Simulation summary

[r²SCAN] CrRh4Ga3 (space group R-3m), neutral Rh-on-Ga antisite (8-fold site), 32-atom cell: mean outward shift of the defect site's first shell of neighbours = 0.068 Å, largest shift of a host atom = 0.094 Å
[r²SCAN] Ti5In3 (space group P63/mcm), neutral missing Ti atom (8-fold site), 32-site supercell: mean outward shift of the defect site's first shell of neighbours = -0.114 Å, largest shift of a host atom = 0.201 Å
[r²SCAN] Ag2ZnAsS4 (space group I-4), neutral Zn vacancy, 32-atom cell: mean outward shift of the defect site's first shell of neighbours = -0.079 Å, largest shift of a host atom = 0.287 Å
[r²SCAN] La3TlC (space group Pm-3m), neutral C vacancy, 35-atom cell: mean outward shift of the defect site's first shell of neighbours = 0.103 Å, largest shift of a host atom = 0.149 Å
[GGA-PBEsol] Fe3Co4 (space group R-3m), neutral missing Co atom (site 1 of 2), 28-site supercell (remark: doubtful: the result may have an error that comes from the set-up or the analysis): mean outward shift of the defect site's first shell of neighbours = -0.030 Å
[r²SCAN] InAlPAs (space group P1), neutral missing P atom (next to 3 Al and 1 In), 32-site supercell: mean outward shift of the defect site's first shell of neighbours = -0.087 Å, largest shift of a host atom = 0.570 Å
[r²SCAN] ordered Ta0.5Nb0.5P (space group C2), neutral missing Nb atom (site 2 of 2), 36-site supercell: mean outward shift of the defect site's first shell of neighbours = -0.020 Å, largest shift of a host atom = 0.066 Å
[r²SCAN] La3PSe2 (space group C2/m), neutral Se-on-P antisite, 36-atom cell: mean outward shift of the defect site's first shell of neighbours = 0.087 Å, largest shift of a host atom = 0.091 Å